Calculated properties

According to r²SCAN+U, LuFe2HfO6 (P1, No. 1) has a magnetic moment of 0.00 μB per formula unit.
At the r²SCAN+U level, Mg4V2O9 (P-3c1, No. 165) shows a magnetic moment of 0.00 μB per formula unit.
At the r2SCAN level, Ba10Ni5O17 (C2/m, No. 12) (remark: the magnetic order is undecided) shows a total magnetic moment of 5.27 μB per formula unit.
According to r2SCAN, Ta3MoFe8 (R3m, No. 160) has a magnetic moment per formula unit of 18.21 μB.
At the r2SCAN level, CuPdP2O7 (C2/c) shows a total spin moment of 1.00 μB/formula unit.
According to AM05+U, GdLaON (P2/m, No. 10) (remark: another spin order may be lower) has a magnetic moment per formula unit of 7.02 μB.
According to r2SCAN, LaPuZn2As2O2 (P4mm, No. 99) has a total spin moment per formula unit of 5.00 μB.
At the r2SCAN level, VSi23O48 (P1, No. 1) (remark: the magnetic order is undecided) shows a magnetic moment of 1.00 μB per formula unit.
At the HSE06 level, cation-ordered rock salt trilithium niobate shows a net magnetic moment of 0.00 μB per formula unit.
According to r2SCAN, Sc2Co3CuAu3 (Cm, No. 8) (remark: another spin order may be lower) has a net magnetic moment of 3.72 μB per formula unit.
According to r2SCAN, LiNiB (P21/c, No. 14) has a magnetic moment per formula unit of 0.00 μB.
According to PW91, TiTa3O8 (P2/m, No. 10) (remark: another spin order may be lower) has a total spin moment per formula unit of 0.6 μB.
At the r²SCAN+SOC level, Hf2Zr2TiCrN6 (C2, No. 5) (remark: not the ground state) shows a total spin moment of 3.16 μB/formula unit.
According to r²SCAN+rVV10, Ba3P14 (Pm, No. 6) has a net moment of 0.00 μB/formula unit.
At the r2SCAN level, KVO2(OH)2 (P212121) shows a magnetic moment of 0.00 μB per formula unit.
At the r2SCAN level, RbCu2VS4 (Ama2, No. 40) shows a magnetic moment of 0.00 μB per formula unit.
At the r2SCAN level, SmPdTl (P-62m, No. 189) (remark: 4f moments left out) shows a total spin moment per formula unit of 0.00 μB.
According to r²SCAN+rVV10, GaSi2As (R3m) has a total magnetic moment per formula unit of 0.00 μB.
According to r²SCAN+rVV10, LaBi3O6 (P21, No. 4) has a magnetic moment of 0.00 μB per formula unit.
At the r²SCAN+U level, Sr5Cu2O8 (I4/mmm) shows a magnetic moment per formula unit of 0.00 μB.
According to LDA, Hf3TaAl2C2 (P3m1, No. 156) has a magnetic moment per formula unit of 0.00 μB.
According to r²SCAN+U, CoMoAs2O6 (I-42d, No. 122) has a magnetic moment per formula unit of 0.00 μB.
At the r2SCAN level, La3Co3Al (Cmcm, No. 63) shows a magnetic moment of 0.00 μB/formula unit.
According to r²SCAN+U+rVV10, CsHgMoCl6 (P312, No. 149) has a magnetic moment of 0.00 μB/formula unit.
At the r2SCAN level, V2Rh5Si (P4/mmm, No. 123) (remark: the magnetic order is undecided) shows a net moment per formula unit of 0.46 μB.
According to r2SCAN, Pt2NiGe (Fmmm, No. 69) has a magnetic moment of 0.00 μB/formula unit.
According to PBE, B2 CoFe (Pm-3m, No. 221) has a net magnetic moment of 4.52 μB per formula unit.
At the HSE06 level, Heusler Ru2MnSi (remark: in its own antiferromagnetic order) shows a total spin moment of 0.00 μB/formula unit.
According to r2SCAN, BiRu2O6 (P-31m, No. 162) has a total magnetic moment of 0.00 μB/formula unit.
At the r²SCAN+U level, BaSrCu2O4 (P4/mmm) shows a magnetic moment per formula unit of 0.00 μB.
At the HSE06+D3 level, Cu3SF (Pbcm, No. 57) shows a magnetic moment per formula unit of 0.00 μB.
At the r2SCAN level, ScGa2RhO6 (Cm) shows a total spin moment per formula unit of 0.00 μB.